Crystal; Space group; System; Theory; Remark; Result
Ti3Sn7O20; Cmmm; -; r2SCAN shifted to the HSE06 gap; -; "refractive index along the a axis at 589 nm 2.08; index of refraction along b at a wavelength of 589 nm 2.07; refractive index n_c at 589 nm 2.19"
Ta₂Mo₂Si₂BC₅; No. 156; far pair; HSE; doubtful: it includes the strain energy of another functional's geometry; pair association energy (negative favors association) 0.519 eV
AgCuHgGeTe4; I-4; (112) surface; r²SCAN; -; surface energy σ 0.34 J/m^2
Y₄PS₃; No. 65; -; r²SCAN; -; "modulus of rigidity 56.7 GPa; Young's modulus 142 GPa; negative ratio of transverse to axial strain 0.25; crystallographic density D_x 4.64 g/cm³; incompressibility K 94.2 GPa; universal elastic anisotropy index 1.1"
CsCaI₃; No. 63; on the lattice of CsPbI3; HSE; -; softest optical mode frequency at q = 0 (negative if unstable) 27.24 cm⁻¹
Zn4Te3Se; P-43m; Se on Zn's site; r2SCAN+rVV10 with HSE06 band edges; -; "E_ZPL (hole capture, initial charge -2) 1.32 eV; Franck-Condon shift d_FC for capture of a hole by a center of charge -2 0.62 eV; mean energy of the phonons coupled to hole capture by a centre of charge -2 9 meV; lower bound on the Huang–Rhys factor S for hole capture in charge state -2 70.7; classical activation barrier to radiationless hole capture at a centre of charge -2 0.20 eV; peak emission energy E_em for hole capture at charge -2 (if radiative) 0.71 eV"
amorphous Se₇₁Ge₁₇In₁₂; -; -; r2SCAN+rVV10; a learned potential made the glass; "dens. 4.558 g/cm³; Young's modulus 18.566 GPa; mean coordination number 2.780; average bond length 2.485 angstrom; formation energy -0.252 eV per atom"
MgRuSn₄; No. 140; neutral Mg vacancy defect, Mg-rich; r²SCAN; -; "formation energy without structural relaxation 0.67 eV; change in net magnetic moment 0.0 μB"
La₂Ti₂O₇; No. 12; at 600 K; r²SCAN; -; "a-axis lattice thermal conductivity 2.9 W/m-K; LTC along the b-axis 1.5 W/m-K; LTC along the c-axis 1.9 W/m-K"
Hf₃Pt₄Bi₂Sb₂; No. 121; conduction electrons; HSE06+SOC; -; "highest power factor normalised by the relaxation time at 300 K with a Seebeck coefficient of magnitude no less than 100 microvolts per K 3.0 ×10¹⁰ W/(m K² s); highest power factor normalised by the relaxation time at 600 K with a Seebeck coefficient of magnitude no less than 100 microvolts per K 7.6 ×10¹⁰ W/(m K² s); highest power factor normalised by the relaxation time at 900 K with a Seebeck coefficient of magnitude no less than 100 microvolts per K 18 ×10¹⁰ W/(m K² s)"
LaAuAs; -; (11-20) film, about 9 Å thick (on the ordered crystal's own axes), with Cu for the outermost Au; GGA-PBEsol; -; electronic DOS in a window of about ±0.2 eV centered on the Fermi energy 0.854 states/eV per atom
Au2Br3Cl; P-1; -; r2SCAN+rVV10; -; ΔH_f -0.17 eV per atom